DFT results

Formula	Space group	Theory	Remark	Electronic thermal conductivity LσT at room temperature (Wiedemann–Franz) [W m-1 K-1]	K/G	Compressional wave velocity [km s⁻¹]	Shear-wave speed c_s [km s⁻¹]	Mean sound speed [km s⁻¹]	Debye temperature [K]	Lower limit of lattice thermal conductivity [W m-1 K-1]
MgTaTi	P4/nmm	r2SCAN meta-GGA	metallic, and in good metals electrons carry most of the heat	15	1.78	4.50	2.55	2.83	315	0.74